DFT results

Within DFT (r2SCAN), Na3Y3US8 (R-3m) is found to have a mean electron mass of 11.00 electron masses.

Within r2SCAN+rVV10, NbIn2Cl4F2 (C2/m, #12) is found to have a mean electron mass of 20.00 electron masses.

Within OFR2, AlSc4AgSe8 (P-42m, #111) (+2.4% strain along [100], no Poisson relaxation) is found to have a mean electron mass of 2.25 electron masses.

Within DFT (r2SCAN), LaAsO3 (R3m, #160) is found to have a mean electron mass of 1.10 electron masses.

ZnK6S4 (P63mc, #186) was studied in r2SCAN+rVV10, where its mean electron mass equals 0.44 electron masses.

Ta2AlLaO8 (P2/m, #10) was studied in HLE17, where its mean electron mass equals 1.91 electron masses.

SnPtSe3 (C2/m, #12) was studied in r2SCAN+rVV10 (remark: doubtful), where its mean electron mass equals 0.33 electron masses.

BaSr3Mg2Si4O14 (Cm) was studied in DFT (PBEsol), where its mean electron mass equals 0.44 electron masses.

Cs2B12Cl12 (R-3) was studied in DFT (r2SCAN), where its mean electron mass equals 1.20 electron masses.

Within HSE06+D3(BJ), C12F8N4O2 (C2/m) is found to have a mean electron mass of 5.49 electron masses.

MgTiAuLi (F-43m) was studied in rVV10, where its mean electron mass equals 0.74 electron masses.

NbBiO4 (Cmc21, #36) (+1% [100] uniaxial strain) was studied in DFT (r2SCAN), where its mean electron mass equals 0.89 electron masses.